TiWC (space group R3m) by PBEsol => lowest optical phonon at the zone centre (negative if imaginary) 197.5 cm⁻¹
CrFe2Pt (space group P4/mmm, tetragonal) by r2SCAN => formation energy -0.22 eV/atom
BaB2S4 (space group I422), temperature: 300 by Boltzmann equation in PET-MAD, on a structure that the potential relaxed and DFT didn't => share of the lattice thermal conductivity that is tunnelling between modes at 300 K by the Boltzmann equation in a learned potential 2 %, share of the heat-carrying phonons' scattering that is by four-phonon collisions at 300 K by the Boltzmann equation in a learned potential 9 %, free path beyond which half of the heat is carried at 300 K by the Boltzmann equation in a learned potential 24.3 nm
BaMo(BO3)2 (space group P-1, triclinic) by r²SCAN+U => volume 12.7 Å³/atom
ScCu4Be (space group R3m) by r2SCAN => density 6.84 g/cm³, cohesive energy 4.11 eV/atom, states at Fermi level 0.40 per eV per atom
La2AgAl (space group P4/mmm, tetragonal) by r2SCAN => formation energy -0.33 eV/atom
PN2H (space group Cc) by r²SCAN+rVV10 => volume 9.4 Å³/atom
NaCuPdBr6 (space group R3, rhombohedral) by r2SCAN => formation energy -0.66 eV/atom
AuAgSn2 (space group P-3m1) by PET-MAD-S 1.6 (machine-learned potential) => lowest optical phonon at the zone centre (negative if imaginary) 62.78 cm⁻¹
Ni2F5 (space group Cmmm, orthorhombic) by r²SCAN+U => formation energy -1.98 eV/atom
LuTe (space group P-6m2, hexagonal) by r2SCAN => largest atomic moment 0.29 μB, magnetisation 0.17 T, size of the spin polarisation at Fermi level 32 %, lead of parallel spins over the best other order 11.9 meV per magnetic atom
Na2ZrI6 (space group R-3, rhombohedral) by r²SCAN+rVV10 => volume 37.7 Å³/atom
LuHfSbO6 (space group P2/c, monoclinic) by an optimally tuned hybrid with spin-orbit coupling => theoretical band gap 5.89 eV
Li2MgSiS4 (space group Pna21, orthorhombic) by r2SCAN => formation energy -1.35 eV/atom
ZrSSe (space group P-3m1, trigonal) by LDA => volume 22.4 Å³/atom
tetragonal spinel CuFe2O4 by r²SCAN+U => volume 10.6 Å³/atom
GaAl3N4 (space group Pm) by r2SCAN => static dielectric constant 8.5
NaAgTe (space group Pnma, orthorhombic) by PBE => volume 25.8 Å³/atom
Rb4V2O7 (space group C2/m, monoclinic) by HSE06 => theoretical least direct gap 5.27 eV
ordered In0.25Al0.75As (space group P-43m, cubic) by HSE06+D3(BJ) => theoretical smallest direct gap 2.189 eV
ZrBr (space group R-3m, rhombohedral) by r²SCAN+rVV10 => density 5.66 g/cm³, energy above competing phases -55 meV/atom, cohesive energy 4.91 eV/atom, states at Fermi level 0.16 per eV per atom
CaCu5-type SrCu5 (space group P6/mmm) by PBEsol => elastic constant C33 174.4 GPa, elastic constant C44 44.55 GPa, Poisson's ratio (Hill average) 0.329, longitudinal speed of sound in a polycrystal 4.429 km/s, transverse speed of sound in a polycrystal 2.235 km/s, elastic Debye temperature 299.8 K
B3 BeS by rSCAN => volume 14.4 Å³/atom
DyMnC2 (space group Amm2, orthorhombic) by r2SCAN => density 7.92 g/cm³, energy above competing phases -16 meV/atom, states at Fermi level 0.30 per eV per atom